Calculated properties

[r2SCAN with HSE06 band edges] aktashite (Cu6Hg3As4S12), F(S), 9b site (0.11, 0.34, 0.72), under growth conditions most favorable to the defect: formation energy (charge +1, Fermi level at VBM) = 0.57 eV, formation energy (charge -1, Fermi level at VBM) = 1.33 eV, formation energy (charge -2, Fermi level at VBM) = 3.04 eV, formation energy (charge -3, Fermi level at VBM) = 4.02 eV
[r2SCAN+rVV10] Ta(110)/HfSiO4(100) (remark: this method failed its lab check): interfacial cleavage energy = 1.77 J/m^2, work of adhesion (capped at twice the metal surface energy) = 1.77 J/m^2, θc = 112 deg
[r2SCAN] Mg2In7 (P-31m), (0001) surface, thickness t = 7.3 Å: calculated E_gap = 0.00 eV
[r2SCAN+rVV10] Ba2AlGeP (P21/m): VBM-referenced center of mass of the occupied Ge 4p partial DOS = -1.27 eV, n(P 3p) per atom summed over filled states = 4.7, VBM-referenced center of mass of the occupied P 3p partial DOS = -1.81 eV
[r2SCAN] NiIr (Cm): magnetization = 0.54 T, spin polarization at the Fermi level = -17 %
[r2SCAN shifted to the HSE06 gap+SOC] Li3Tl2I5 (C2/m): energy at which direct absorption first reaches 1 per micrometre = 3.33 eV, calculated absorption onset energy minus bandgap = 0.16 eV, energy at which direct absorption first reaches 10 per micrometre = 3.75 eV, optical absorption coefficient for vertical transitions at a wavelength of 589 nm = 0.00 per μm, ideal solar cell efficiency for a 0.5 μm thick absorber with direct absorption only = 2.0 %
[r2SCAN+U] Pb2Mn3(HPO4)2(PO4)2 (P21/c): average net Bader charge per Pb atom = 1.54 e, average net Bader charge per Mn atom = 1.61 e, average net Bader charge per H atom = 0.67 e, average net Bader charge per P atom = 3.87 e, average net Bader charge per O atom = -1.55 e
[PET-OMat-S (machine-learned potential)] ZrV3Mo2Ge4 (Amm2): mean atomic volume = 15.6 Å^3/atom
[r2SCAN with HSE06 band edges] crystalline Zr3TiN4 in contact with Al2O3 (remark: a learned potential made the glass; doubtful): p-type Schottky barrier = 5.264 eV
[r2SCAN] Hg2OS (I-42d): mean atomic volume = 21.4 Å^3/atom
[r2SCAN] Hf3MoC4 (R-3m), (01-18) surface, top layer Hf3MoC4, then Hf3MoC4: mean tensile surface stress (τ11 + τ22)/2 = 3.5 N/m
[r2SCAN] Ba2MgReN4 (P21/m): phonon cut-off frequency ν_max = 916 cm-1, ⟨ωph⟩ = 306 cm-1, TD derived from the average phonon frequency = 588 K, widest phononic band gap = 213 cm-1, vibrational zero-point energy = 57.0 meV/atom, cV(298 K) = 0.298 J/g·K
[r2SCAN+rVV10 shifted to the HSE06 gap] Cs2KCa2Cl7 (I4/mmm): static refractive index n(0) = 1.62, ε∞ = 2.62, refractive index at a wavelength of 589 nm = 1.64, zero-frequency electronic birefringence Δn(0) = 0.005, 589 nm birefringence = 0.005, Abbe number (νd) = 47
[HSE06] CaO3 (Aea2): calculated smallest valence-to-conduction band separation at the same k-point = 4.79 eV, density ρ = 2.99 g/cc, energy relative to competing phases = 107 meV/atom
[B3PW91] CaHgF4 (P4/mmm) (remark: doubtful: it includes the strain energy of another functional's geometry): mixing energy relative to CaF2 and HgF2 in the Fm-3m structure = -0.320 meV/atom
[r2SCAN] Fe2Pt9Au (P4/mmm): partial DOS of Fe 3d states at EF per eV and Fe atom = 0.34, partial DOS of Pt 5d states at EF per eV and Pt atom = 0.73, partial DOS of Au 5d states at EF per eV and Au atom = 0.27